Compound  Space group  Functional  Result
AlB2-type tantalum diboride  -  r²SCAN  unit cell volume (3 atoms) 27.33 Å³
Pd4FeMn3  P2/m, #10  PET-OMat-S (machine-learned potential)  cell volume (8 atoms) 118.0 Å³
FeTiO3  Cmcm, #63  GGA-PBE  cell volume V (Z = 4) 198.0 Å³
Ir5V  Cmmm, #65  r²SCAN  conventional cell volume 167.4 Å³; number of atoms in the cell 12; volume per atom 13.95 Å³
cubic perovskite calcium titanium oxide  -  DFT-LDA  unit cell volume 55.39 Å³; number of formula units Z 1
Al3LiRb2H12  R-3m, #166  r²SCAN  unit-cell volume (hexagonal axes) 621.5 Å³; number of atoms in the cell 54
iron sesquioxide (Fe2O3)  P-3m1, #164  r²SCAN+U  conventional cell volume 443.2 Å³; number of atoms in the cell 40; volume per atom 11.08 Å³
PtRu2Nb  C2/m, #12  HSE03  conventional cell volume 116.5 Å³; number of formula units Z 2
C11H21N3  Cc  r²SCAN+rVV10  unit cell volume (Z = 4) 1093 Å³
In2LuBa  P4/mmm, #123  HSE  volume of the conventional unit cell 124.8 Å³; number of formula units Z 1; volume per atom 31.21 Å³
Co9BaP5  P63/mmc, #194  GGA-PBE  unit cell volume (Z = 2) 387.6 Å³
Ni3RuEr2  P63/mmc, #194  GGA-PBE  unit-cell volume 188.2 Å³; number of formula units Z 2